| Crystal | Space group | Method | Result |
|---|---|---|---|
| monoclinic Ga3TeSeS | Cm | PET-OMAD-S+D3(BJ) (machine-learned potential) | volume of the conventional unit cell 572.6 Å³; number of atoms in the cell 24; volume per atom 23.86 Å³ |
| tetragonal TiSnPb2O6 | P4mm | DFT-r2SCAN | unit cell volume 132.8 Å³; number of formula units Z 1; volume per atom 13.28 Å³ |
| monoclinic AlB3Sb2As2 | Cm | DFT-r2SCAN | unit cell volume (16 atoms) 291.7 Å³; volume per atom 18.23 Å³ |
| Th2PuO6 | P-3m1 | DFT-r2SCAN | volume of the conventional unit cell 127.4 Å³; number of atoms in the cell 9 |
| monoclinic Sb2Ga2S5Se | C2 | SCAN | unit cell volume (20 atoms) 509.6 Å³ |
| orthorhombic CuCo2Mg2O5 | Amm2 | DFT-r2SCAN | cell volume V 203.0 Å³; number of formula units Z 2 |
| tetragonal Cu2KPO4 | I-42m | DFT-PBEsol | unit cell volume 190.9 Å³; number of formula units Z 2; volume per atom 11.93 Å³ |
| orthorhombic Mn3PbFe4O12 | Immm | PBE+U | volume of the unit cell (40 atoms) 433.2 Å³; volume per atom 10.83 Å³ |
| tetragonal Al6Ni4NbTa | I4/mmm | r2SCAN+rVV10 | cell volume 317.5 Å³; number of formula units Z 2 |
| PbCdTe2 | P3m1 | MACE-MPA-0 (machine-learned potential) | volume of the conventional unit cell (Z = 1) 170.0 Å³ |
| rhombohedral HfZrS4 | R-3m | DFT-r2SCAN | unit cell volume (hexagonal axes) 348.4 Å³; number of formula units Z 3 |
| Cs6RbSbTe | P-6 | DFT-PBE | volume of the conventional unit cell 602.8 Å³; number of atoms in the cell 9; volume per atom 66.98 Å³ |
| monoclinic TiSi2O6 | C2 | DFT-PBEsol | volume of the unit cell (18 atoms) 265.4 Å³ |
| orthorhombic OsCr2KO6 | C2221 | DFT-r2SCAN | unit-cell volume 584.8 Å³; number of atoms in the cell 40 |
| tetragonal Pt3NiCoMo2 | I4mm | DFT-r2SCAN | volume of the conventional unit cell 196.0 Å³; number of formula units Z 2; volume per atom 14.00 Å³ |
| hexagonal CoRe3 | P63/mmc | DFT-PBEsol | unit-cell volume 107.2 Å³; number of atoms in the cell 8 |
| PtMoSe4 | C2/m | rev-vdW-DF2 | volume of the conventional unit cell 253.3 Å³; number of atoms in the cell 12 |
| cubic PbSiO4 | F-43m | DFT-r2SCAN | conventional cell volume 576.8 Å³; number of formula units Z 4 |
| cubic LaMg4Ca | F-43m | DFT-r2SCAN | cell volume 679.0 Å³; number of atoms in the cell 24 |
| triclinic TiMn9Li5O20 | P1 | r2SCAN+U | unit-cell volume (Z = 2) 711.9 Å³ |
| Ra2MnCl6 | R-3 | DFT-r2SCAN | unit cell volume (hexagonal axes) 750.6 Å³; number of atoms in the cell 27 |
| tetragonal AuPd2H2 | I4/mmm | DFT-r2SCAN | volume of the unit cell (10 atoms) 105.0 Å³; volume per atom 10.50 Å³ |
| TiAg3 | Pm-3m | DFT (LDA) | cell volume (4 atoms) 65.41 Å³ |
| tetragonal Cu5KTe4 | I4mm | r2SCAN+rVV10 | unit cell volume 442.8 Å³; number of formula units Z 2; volume per atom 22.14 Å³ |